DFT results

When Ni2O(PO4) (space group I41/amd) is calculated with r2SCAN, the distance to the convex hull is 0.0 meV/atom, the cohesive energy per atom is 5.07 eV/atom, the DOS(EF) is 0.09 per eV per atom, the unenhanced Sommerfeld coefficient γ is 1.68 mJ/(mol K²) and the mass density is 4.61 g/cm^3.
We ran r2SCAN on Zr5Co2Rh (space group I4/mcm) and found that its distance to the convex hull is 73 meV/atom, its cohesive energy per atom is 5.73 eV/atom, its DOS(EF) is 1.00 per eV per atom, its unenhanced Sommerfeld coefficient γ is 18.80 mJ/(mol K²) and its mass density is 7.65 g/cm^3.
When GeReS3 (space group P21/c) (element: Ge) is calculated with a learned potential, harmonic, at constant volume, without any electrons' part, on a structure that the potential relaxed and DFT didn't, the harmonic phonon heat capacity at 298 K calculated with a machine-learned potential is 109.0 J/(mol K).
We ran harmonic phonons in HSE06 (as a correction to r2SCAN's) on SrCuBS4 (space group P42/mnm) and found that its vibrational contribution to the entropy at T = 298 K at the HSE06 level is 191.8 J/(mol K), its lattice heat capacity at 298 K from HSE06 harmonic phonons is 144.9 J/(mol K), its ω_upper/ω_lower of the lowest phonon gap (HSE06, 1 if none) is 1.06, its highest Γ-point phonon frequency without LO-TO splitting (HSE06) is 759 cm^-1, its largest imaginary phonon frequency (HSE06, given as negative, 0 if none) is 0 cm^-1 and its wavenumber of the lowest-lying q = 0 optical phonon at the HSE06 level (negative for an unstable mode) is 46 cm^-1.
When the Ag-In compound Ag5In (space group C2/m) is calculated with r2SCAN, the distance to the convex hull is 0.0 meV/atom, the cohesive energy per atom is 2.83 eV/atom, the DOS(EF) is 0.28 per eV per atom, the unenhanced Sommerfeld coefficient γ is 3.90 mJ/(mol K²) and the mass density is 10.07 g/cm^3.
When the Ti-Mn compound Ti2Mn (space group I4/mmm) is calculated with r2SCAN, the distance to the convex hull is 25 meV/atom, the cohesive energy per atom is 4.26 eV/atom, the DOS(EF) is 0.68 per eV per atom, the unenhanced Sommerfeld coefficient γ is 4.80 mJ/(mol K²) and the mass density is 5.66 g/cm^3.
When the Y-Zn-Al compound YZn2Al2 (space group I4/mmm) is calculated with r2SCAN, the distance to the convex hull is 0.0 meV/atom, the cohesive energy per atom is 3.32 eV/atom, the DOS(EF) is 0.26 per eV per atom, the unenhanced Sommerfeld coefficient γ is 3.05 mJ/(mol K²) and the mass density is 5.01 g/cm^3.
When the Mo-Rh compound MoRh8 (space group I4/mmm) is calculated with PBEsol+DMFT, the Sommerfeld coefficient γ is 27.630 mJ/(mol K²).
We ran r2SCAN on TiB (space group Cmcm) and found that its lowest ω_opt(Γ) (< 0 if imaginary) is 314.6 cm^-1, its coefficient of linear expansion at 300 K averaged over the three principal axes is 5.745 ppm/°C, its overall Grueneisen parameter (T = 300 K) is 1.313, its Cp(300 K) is 36.16 J/(mol K) and its 298.15 K entropy is 27.60 J/(mol K). In experiments on TiB (Pnma), the linear thermal expansion coefficient is 8.6 10⁻⁶/K and the standard entropy is 24.24 J/(mol K) (298 K).
When amorphous SnO2–In2O3–Ga2O3–SiO2 (39.7 mol% SnO2, 19.2 mol% In2O3, 17.8 mol% Ga2O3, 23.3 mol% SiO2) is calculated with r2SCAN+rVV10 (remark: a learned potential made the glass), the vibrational entropy at 300 K is 2.33 k_B per atom and the ZPE is 73.7 meV/atom.
When the cesium platinum neptunium sulfide CsPtNpS3 (space group Cmcm) is calculated with r2SCAN+rVV10, the distance to the convex hull is 84 meV/atom, the cohesive energy per atom is 4.90 eV/atom, the DOS(EF) is 0.31 per eV per atom, the unenhanced Sommerfeld coefficient γ is 4.32 mJ/(mol K²), the mass density is 7.15 g/cm^3 and the formation energy with SOC is -1.376 eV/atom.
When Y2Ag5Al5 (space group Pmmm) is calculated with r2SCAN, the distance to the convex hull is 0.0 meV/atom, the cohesive energy per atom is 3.73 eV/atom, the DOS(EF) is 0.28 per eV per atom, the unenhanced Sommerfeld coefficient γ is 8.0 mJ/(mol K²) and the mass density is 6.27 g/cm^3.
When the Ca-Sc-Mg compound CaScMg2 (space group P4/mmm) is calculated with r2SCAN, the distance to the convex hull is 59 meV/atom, the cohesive energy per atom is 2.42 eV/atom, the DOS(EF) is 0.73 per eV per atom, the unenhanced Sommerfeld coefficient γ is 6.92 mJ/(mol K²) and the mass density is 2.06 g/cm^3.
When the Ce-Zn-Pb compound Ce2Zn5Pb (space group Cmcm) is calculated with r2SCAN, the distance to the convex hull is 0.0 meV/atom, the cohesive energy per atom is 2.69 eV/atom, the DOS(EF) is 0.55 per eV per atom, the unenhanced Sommerfeld coefficient γ is 10.32 mJ/(mol K²), the mass density is 7.94 g/cm^3 and the formation energy with SOC is -0.430 eV/atom.
When Ti2CoNiSi2 (space group R3m) is calculated with PBEsol+DMFT, the Sommerfeld coefficient γ is 12.096 mJ/(mol K²).
When PKU-5 (Al4B6O15) is calculated with r2SCAN, quasi-harmonic to first order, at constant pressure, with the electrons' part, if any, the constant-pressure heat capacity Cp at 300 K computed with the r2SCAN functional is 340 J/(mol K).
When the yttrium nickel carbide YNiC (space group P42/mmc) is calculated with r2SCAN, the distance to the convex hull is 0.0 meV/atom, the cohesive energy per atom is 5.94 eV/atom, the DOS(EF) is 0.36 per eV per atom, the unenhanced Sommerfeld coefficient γ is 2.52 mJ/(mol K²) and the mass density is 5.85 g/cm^3.
We ran r2SCAN+U on O'3-sodium nickel oxide (NaNiO2) (space group C2/m) and found that its molar heat capacity at constant volume at 50 K is 5.2 J/(mol K), its molar heat capacity at constant volume at 100 K is 26.0 J/(mol K), its molar heat capacity at constant volume at 200 K is 60.0 J/(mol K), its molar heat capacity at constant volume at 298 K is 77.2 J/(mol K), its molar heat capacity at constant volume at 600 K is 93.2 J/(mol K) and its molar heat capacity at constant volume at 1000 K is 97.2 J/(mol K).
When the actinium zinc iron oxide Ac2ZnFeO6 (space group C2/m) is calculated with r2SCAN+U, the distance to the convex hull is 0.0 meV/atom, the DOS(EF) is 0.12 per eV per atom, the unenhanced Sommerfeld coefficient γ is 2.7 mJ/(mol K²), the mass density is 8.91 g/cm^3 and the formation energy with SOC is -2.724 eV/atom.
We ran r2SCAN+rVV10 on amorphous Te54S39Ge7 (remark: a learned potential made the glass) and found that its vibrational entropy at 300 K is 5.12 k_B per atom and its ZPE is 27.5 meV/atom.
When the Mn-Pt compound MnPt4 (space group C2/m) is calculated with r2SCAN, the distance to the convex hull is 13 meV/atom, the cohesive energy per atom is 5.60 eV/atom, the DOS(EF) is 0.82 per eV per atom, the unenhanced Sommerfeld coefficient γ is 9.65 mJ/(mol K²), the mass density is 18.42 g/cm^3 and the formation energy with SOC is -0.387 eV/atom.
When a (110) slab of Ti-Co-Cu compound Ti2CoCu (space group P4mm) (4.3 Å thick film) is calculated with PBEsol+DMFT, the Sommerfeld coefficient γ is 13.816 mJ/(mol K²).
We ran r2SCAN on the Sr-Ag-In compound SrAg3In6 (space group P21/m) and found that its distance to the convex hull is 46 meV/atom, its cohesive energy per atom is 2.68 eV/atom, its DOS(EF) is 0.32 per eV per atom, its unenhanced Sommerfeld coefficient γ is 7.6 mJ/(mol K²) and its mass density is 7.61 g/cm^3.
We ran r2SCAN on the Nb-V-W compound NbVW4 (space group P4/mmm) and found that its distance to the convex hull is 14 meV/atom, its cohesive energy per atom is 7.23 eV/atom, its DOS(EF) is 0.37 per eV per atom, its unenhanced Sommerfeld coefficient γ is 5.28 mJ/(mol K²), its mass density is 15.49 g/cm^3 and its formation energy with SOC is -0.052 eV/atom.